First-principles data

Formula & Symmetry & System & Method & Remark & Result & lab value \\
\hline
V₂P₅ & No. 62 & - & r²SCAN & - & maximum ρλ over the transport axes 41.2 ×10⁻¹⁶ Ω m² & - \\
CuTi₂Sb₃ & No. 115 & lattice fixed to that of CuTa₂Sb₃ & PBEsol+DMFT & - & largest long-lived d-shell local moment in the paramagnetic state 0.247 Bohr magnetons; largest instantaneous d-electron local moment 1.668 Bohr magnetons; quasiparticle mass enhancement factor m*/m_b 1.219 & - \\
La2Ni9In & Cmmm & - & r²SCAN & - & stiffness coefficient c44 40.1 GPa; stiffness coefficient c55 78.4 GPa; stiffness coefficient c66 48.3 GPa & - \\
Sr₂FeRuO₆ & No. 12 & - & r2SCAN+U & - & shortest Ru–O distance 1.95 angstrom; shortest Fe–O distance 2.00 angstrom; shortest Sr–O distance 2.55 angstrom & - \\
K2MgC2O6 & R-3m & - & GGA-PBEsol & doubtful & hole conductivity effective mass (directional harmonic mean) 1.715 m0 & - \\
BaAg₆Ga₂ & No. 123 & - & r²SCAN & - & width of the hyperbolic frequency range 0.00 eV; interband ε_2 averaged over 800–2500 nm 40 & - \\
sodalite-type Ca₄Al₆WO₁₆ & No. 217 & - & LDA & - & incompressibility 92 GPa & Ca4Al6WO16 (sodalite type): bulk modulus 59 GPa \\
LaYRh & No. 14 & - & r²SCAN & - & imaginary part of the interband dielectric function at 0.5 eV 59; imaginary part of the interband dielectric function at 0.75 eV 41; imaginary part of the interband dielectric function at 1 eV 34; imaginary part of the interband dielectric function at 1.25 eV 27; imaginary part of the interband dielectric function at 1.5 eV 21; imaginary part of the interband dielectric function at 2 eV 15 & - \\
Ba2Zn4GaAl3 & P-4m2 & - & r²SCAN & - & N_5d(E_F) of Ba in states/(eV·Ba atom) 0.68; N_3d(E_F) of Zn in states/(eV·Zn atom) 0.014; N_4s(E_F) of Ga in states/(eV·Ga atom) 0.059; N_4p(E_F) of Ga in states/(eV·Ga atom) 0.47; N_3p(E_F) of Al in states/(eV·Al atom) 0.59 & - \\
Ba₂Mn₃Bi₂O₂ & No. 139 & - & r²SCAN & - & E_form -1.37 eV atom⁻¹ & - \\
FrRb2TaTe4 & I-42m & - & HSE & - & unit cell dimension a 8.921 angstrom; lattice parameter c 9.465 angstrom; theoretical density 4.785 g/cm3; mean nearest-neighbor separation 3.030 angstrom; minimum atomic pair distance r_min 2.618 angstrom & - \\
ilmenite-type zinc metastannate & - & vacancy on the O sublattice & r2SCAN with HSE06 band edges & further charges may be stable & zero-phonon transition energy for hole capture by the q = +1 defect 2.51 eV; d_FC (hole capture, initial charge state +1) 1.16 eV; mean phonon energy ħω for hole capture at q = +1 39 meV; lower bound on the HR factor for hole capture at charge +1 29.6; classical nonradiative hole-trapping barrier (defect charge +1 before capture) 0.39 eV; PL peak position for radiative hole capture by the +1 charge state 1.35 eV & - \\
YIr(BO3)2 & R-3 & - & r²SCAN & - & G 63 GPa; Young's modulus E 169 GPa & - \\
sillenite-type bismuth silicon oxide & - & Pb atom occupying a Bi lattice site & DD-RSH-CAM & - & transition level (+/-) above E_v 1.35 eV; transition level (+/-) below E_c 2.92 eV & - \\
Li₂TiTaIr₂Ga₂ & No. 115 & - & r²SCAN & - & reflectance at 450 nm 57 %; reflectance at 550 nm 53 %; reflectance at 633 nm 50 %; reflectance at 650 nm 48 % & - \\
C₁₂H₆O₂Br₄ & No. 5 & - & r2SCAN+rVV10 & - & V_zz at the O nucleus 15.3 ×10²¹ V/m²; asymmetry parameter η of the O EFG tensor 0.76; unsigned quadrupole coupling constant (QCC) of O 9.48 MHz; highest-frequency O NQR line 2.61 MHz & - \\
Ba₃La₇Cr₇Ti₃O₃₀ & No. 1 & - & r2SCAN+U & - & number of electrons in occupied 3d states per Cr atom 4.1; centre of gravity of the occupied Cr 3d states with respect to the top of the valence band -2.28 eV; number of electrons in occupied 3d states per Ti atom 1.9; centre of gravity of the occupied Ti 3d states with respect to the top of the valence band -4.11 eV; number of electrons in occupied 2p states per O atom 5.0; centre of gravity of the occupied O 2p states with respect to the top of the valence band -3.07 eV & - \\
BeHgZn2S4 & I-42m & - & r2SCAN+D3(BJ) & - & hole conductivity effective mass (directional harmonic mean) 0.536 m0 & - \\
rhombohedral boron nitride & - & uniaxial [11-20] strain of -2% & r2SCAN+rVV10 & - & frequency of the lowest Γ-point optical mode (negative values denote imaginary frequencies) 757.6 1/cm & - \\
TiCr₅ & No. 65 & - & r²SCAN & - & position of the reflectivity dip 470 nm; dip reflectivity R_dip 49 % & - \\
Au₂SnF₈ & No. 2 & - & r2SCAN+rVV10 & - & E_exfol 21.6 meV/Å^2; exfoliation energy 72 meV per atom; monolayer ionization potential 9.26 eV & - \\
Be₂Si₂C₃ & No. 119 & - & r²SCAN & - & E_form -0.12 eV atom⁻¹ & - \\
Ni3Pt4Ga2 & C2/m & - & r²SCAN & - & V_zz at the Ga nucleus -2.40 ×10²¹ V/m²; asymmetry parameter η of the Ga EFG tensor 0.84; unsigned quadrupole coupling constant (QCC) of Ga 9.93 MHz; highest-frequency Ga NQR line 5.52 MHz & - \\
La₂PdPt₄Ge₃ & No. 115 & - & r²SCAN & - & electronic DOS at the Fermi energy 0.57 per eV per atom & - \\
copper zinc silicon sulfide & No. 31 & vacancy on the Si sublattice, at the allowed chemical potentials that minimize its formation energy & r2SCAN with HSE06 band edges & further charges may be stable & formation energy at the VBM for charge state +2 2.97 eV; formation energy at the VBM for charge state -2 5.38 eV; formation energy at the VBM for charge state -3 7.35 eV; formation energy at the VBM for charge state -4 9.88 eV & - \\
LiAg3I4 & I-42m & +1% biaxial strain in the (001) plane & GGA-PBEsol & - & frequency of the lowest Γ-point optical mode (negative values denote imaginary frequencies) 27.75 1/cm; mean clamped-ion dielectric constant 4.782; long-wavelength refractive index n_∞ averaged over polarisation directions 2.187; optical anisotropy Δn (n_e − n_o) -0.018 & - \\
ZrTa2Ru2 & Cmcm & - & r²SCAN & - & interband ε_2 averaged over 800–2500 nm 44 & - \\
WCl4 & C2/m & - & r²SCAN & - & E_form -1.04 eV atom⁻¹ & formation enthalpy -106 kcal/mol (298 K) \\
NaMo6Se8 & R-3 & - & r²SCAN & - & N_4d(E_F) of Mo in states/(eV·Mo atom) 0.89; N_4p(E_F) of Se in states/(eV·Se atom) 0.38 & - \\
ZrPtS₃Te & No. 156 & lattice fixed to that of ZrHfS₃Te & r2SCAN+rVV10 & without LO-TO splitting & highest-frequency Γ mode without LO–TO splitting 318 1/cm & - \\
SrCa₂GaN & No. 123 & - & r2SCAN+rVV10 & - & Drude plasma energy ħΩ_p 2.34 eV; root-mean-square Fermi velocity 3.48 ×10⁵ m/s; product of resistivity and mean free path 32.9 ×10⁻¹⁶ Ω m²; ω_p,min 2.32 eV; max. plasma freq. 2.39 eV; product of bulk resistivity and mean free path (ρ_0λ) along the optimal axis 32.9 ×10⁻¹⁶ Ω m² & - \\
Y₃Au₂Zn & No. 123 & - & r²SCAN & - & position of the reflectivity dip 400 nm; dip reflectivity R_dip 35 % & - \\